3R-CuAlO₂ by r2SCAN -> magnetic moment 0.00 μB per formula unit
tetragonal Ti₄CrMoCo₂ in P4/mmm, #123 by r2SCAN (remark: another spin order may be lower) -> magnetic moment 3.10 μB per formula unit
V3Te2 in I4/mmm by r2SCAN+rVV10 -> total spin moment 0.87 μB per formula unit
tetragonal KAgTe in P4/nmm, #129 by r2SCAN -> net moment per formula unit 0.00 μB
hexagonal ErPdSn in P6̄2m, #189 by r2SCAN (remark: 4f moments left out) -> magnetic moment 0.00 μB/formula unit
PbFCl-type CaHCl in P4/nmm by r2SCAN -> net magnetic moment 0.00 μB/formula unit
ZrIrAs in Pnma by r2SCAN+rVV10 -> total spin moment 0.00 μB per formula unit
V4SiSb2 in I4/mcm by PBE -> net moment per formula unit 0.00 μB
tetragonal FeRhNi₂ in P4/mmm, #123 by r2SCAN -> magnetic moment 5.48 μB per formula unit
bixbyite-type Al₂O₃ by HSE06 -> magnetic moment 0.00 μB per formula unit
monoclinic LiCuZrTe₃ in C2/m, #12 by r2SCAN -> net moment per formula unit 0.00 μB
Sc8RhIn3 in P63mc by r2SCAN -> magnetic moment 0.00 μB per formula unit